Crystal & Symmetry & Case & Theory & Result & measured \\
\hline
GeSi5 & P3m1 & at 3 GPa & GFN1-xTB (tight binding) & theoretical electronic band gap 0.4 eV & - \\
Ni$_3$Co$_2$CaP$_3$ & Cmcm, No. 63 & - & DFT (r2SCAN) & theoretical electronic band gap 0.0 eV & - \\
Zn$_4$SeS$_3$ & P$\bar{4}$3m, No. 215 & - & PET-OMAD-S (machine-learned potential) & isotropic shear modulus μ (Hill approximation) 32.14 GPa; VRH Young's modulus 83.89 GPa; frequency of the highest optical mode at Γ in the computed cell 308.4 1/cm; mixing enthalpy with respect to F$\bar{4}$3m ZnSe and F$\bar{4}$3m ZnS 6.939 meV/atom; Hill-averaged Poisson ratio 0.305; isotropic aggregate V$_P$ 5.025 km s⁻¹ & - \\
Eu$_{2}$CoRhN$_{2}$ & Pmmm & - & DFT (r2SCAN) & max. atomic moment 6.53 Bohr magnetons; magnetization 1.36 T; absolute value of the spin polarization at E$_F$ 81 % & - \\
AuScGe & P6$_3$mc, No. 186 & - & DFT (r2SCAN) & bandwidth of hyperbolic dispersion 0.00 eV; C*$_{ab}$ 3; lightness index L* 78; a* (CIE 1976 L*a*b*) -1; colour coordinate b* -3; planar-surface α$_s$ 49 % & - \\
AlIn$_2$NSb$_2$ & C2/m, No. 12 & - & PET-MAD-S 1.6 (machine-learned potential) & isotropic shear modulus μ (Hill approximation) 10.50 GPa; VRH Young's modulus 29.05 GPa; Hill-averaged Poisson ratio 0.383; isotropic aggregate V$_P$ 3.097 km s⁻¹; aggregate shear-wave velocity V$_S$ 1.349 km s⁻¹; θ$_D$ from the mean sound velocity 155.9 K & - \\
face-centered cubic Au & - & - & DFT (r2SCAN) & electronic DOS in a window of about ±0.2 eV centered on the Fermi energy 0.270 states/eV per atom; Fermi velocity averaged over the Fermi surface 14.26 10⁵ m/s; isotropic shear modulus μ (Hill approximation) 18.39 GPa; VRH Young's modulus 53.07 GPa; c$_{11}$ 168.9 GPa; c$_{12}$ 147.2 GPa & shear modulus 27 GPa (approximate value), Young's modulus 80 GPa, C11 187 GPa (fcc, single crystal), C12 157 GPa (fcc, single crystal, 298 K) \\
ScGe & Cmcm, No. 63 & - & DFT-PBEsol & intrinsic resistivity at 300 K 20 μΩ·cm & - \\
Rh$_6$ScP$_4$ & P$\bar{6}$m2, No. 187 & - & DFT-PBE & atomic volume 14 Å³/atom & - \\
HfLi$_2$N$_2$ & P$\bar{3}$m1, No. 164 & - & DFT-PBEsol & heat of formation -1.3 eV atom⁻¹ & - \\
HfZrCN & P3m1 & - & DFT (r2SCAN) & atomic volume 12 Å³/atom & - \\
BaNa$_4$Te$_2$ & R$\bar{3}$m, No. 166 & - & r²SCAN+rVV10 & minimum plasma energy over polarizations 0.24 eV; planar-surface α$_s$ 68 %; plasmonic quality factor −ε$_1$/ε$_2$ at 1550 nm 1.66; reflectance R at λ = 1550 nm 64 %; daylight transmittance at a film thickness of 10 nm 60 %; polarised reflectance contrast ΔR at 1550 nm 59 points & - \\
ZnCa$_3$ & Cmcm, No. 63 & - & DFT (r2SCAN) & crystal density 2.24 g/cm3 & density 2.2 g/cm³ (Re3B type, X-ray density, X-ray diffraction) \\
double perovskite AgTlCs$_2$Cl$_6$ & - & - & DFT (r2SCAN) & modulus of rigidity (G) 12 GPa; E 33 GPa & - \\
Au$_3$CsTe$_2$ & P$\bar{3}$m1, No. 164 & in the unit cell of CsAu$_3$Se$_2$ & DFT (r2SCAN) & nearest-neighbor distance averaged over all atoms 2.800 angstrom; average nearest-neighbor distance at the 3-coordinate Te site 2.604 angstrom & - \\
Tl$_{2}$CuCoCl$_{6}$ & Cmc2$_{1}$ & - & hybrid DFT (HSE06) & E$_g$ (HSE06) 1.43 eV & - \\
Ga2AlBN4 & P-42m & - & rev-vdW-DF2 & atomic volume 10 Å³/atom & - \\
KPdGe & C2/m & - & r²SCAN+rVV10 & crystal density 4.83 g/cm3; energy above the lowest-energy combination of other phases 18 meV/atom; crystal binding energy relative to isolated atoms 3.51 eV atom⁻¹; DOS at the Fermi level 0.29 per eV per atom & - \\
B2AsSb & R3m & +3% biaxial strain in the (11-20) plane & HSE06@PBE & theoretical electronic band gap 1.0 eV & - \\
Cu$_2$KS$_2$ & Pnnm, No. 58 & - & DFT (r2SCAN) & crystal density 3.18 g/cm3; energy above the lowest-energy combination of other phases 62 meV/atom; crystal binding energy relative to isolated atoms 3.54 eV atom⁻¹; DOS at the Fermi level 0.33 per eV per atom & - \\
CuKI$_2$ & C2/m, No. 12 & - & r²SCAN+rVV10 & crystal density 3.98 g/cm3; crystal binding energy relative to isolated atoms 2.78 eV atom⁻¹ & - \\
SrCrF8 & P2/m & - & r²SCAN+rVV10 & net spin moment 0.1 μ_B/atom & - \\
GaYSe$_2$ & R$\bar{3}$m, No. 166 & - & r²SCAN+rVV10 & atomic volume 26 Å³/atom & - \\
AlN: AlN with 5 N added, in charge state +2, structure b4b699 & - & - & DFT (r2SCAN) & energy relative to the starting structure -1.10 eV & - \\
CuScH & P4/nmm, No. 129 & - & DFT-PBEsol & atomic volume 12 Å³/atom & - \\
zircon-type PaGeO$_4$ & - & - & hybrid DFT (HSE06) & theoretical electronic band gap 1.9 eV & - \\
gamma-AlTi & P4/mmm, No. 123 & -2.4% axial strain along [110] at fixed cross-section & DFT-PBEsol & theoretical electronic band gap 0.0 eV & unstrained AlTi (phase not stated): band gap 0 eV (metallic, no gap) \\
EuCo2Ni2B4 & P-4 & - & DFT-PBE & heat of formation -0.4 eV atom⁻¹ & - \\
AlB2-type TiB2 & P6/mmm & - & DFT (r2SCAN) & minimum over directions of the r2SCAN phonon-limited resistivity ρ at 300 K 6.21 μΩ·cm; resistivity anisotropy ρ$_{max}$/ρ$_{min}$ (r2SCAN) 1.28; r2SCAN electron-phonon resistivity at 77 K in the Ziman approximation 0.18 μΩ·cm; phonon-limited (1/ρ)(dρ/dT) at T = 300 K from r2SCAN 0.55 % per K; Drude momentum relaxation time at T = 300 K calculated with r²SCAN 51.6 fs; ħω_p (r²SCAN) 3.76 eV & - \\
Al$_2$CuLi & Cmmm, No. 65 & - & DFT (r2SCAN) & atomic volume 15 Å³/atom & - \\
Rb2AuAs & Cmcm & - & HSEsol & heat of formation -0.5 eV atom⁻¹ & - \\
SnPd$_3$Mg$_3$Sb$_2$ & I$\bar{4}$m2, No. 119 & - & DFT (r2SCAN) & crystal density 6.69 g/cm3; energy above the lowest-energy combination of other phases 11 meV/atom; crystal binding energy relative to isolated atoms 3.49 eV atom⁻¹; DOS at the Fermi level 0.40 per eV per atom & - \\